Computed values

La7Cu6RhO21 [P-1] by r2SCAN → unit cell volume (Z = 2) 817.6 Å³
barium zinc oxide (Ba2ZnO3) [Cmcm, No. 63] by r2SCAN → unit cell volume 403.9 Å³, number of atoms in the cell 24
Mn5Fe [P-62m] by MACE-MPA-0 (machine-learned potential) → unit cell volume 64.64 Å³, number of atoms in the cell 6
MgBe3S2Te2 [Amm2] by PBEsol → unit cell volume (16 atoms) 319.0 Å³
barium lanthanum niobium oxide (Ba2LaNbO6) [C2/m, No. 12] by AM05 → unit cell volume (Z = 2) 321.3 Å³
Cd5SSe3Te [R3m] by PBEsol → unit cell volume (hexagonal axes) 679.6 Å³, number of atoms in the cell 30
IrSnTeSe6 [C2/m, No. 12] by r²SCAN+rVV10 → unit cell volume (36 atoms) 891.7 Å³
Co-Ti compound CoTi2 [Fm-3m, No. 225] by PET-OMat-S (machine-learned potential) → unit cell volume 194.0 Å³, number of atoms in the cell 12